MACE-MPA-0 (machine-learned potential) gives La3Al4GaSnO14 (C2) a unit cell volume of 605.2 Å³, a number of formula units Z of 2 and a volume per atom of 13.16 Å³.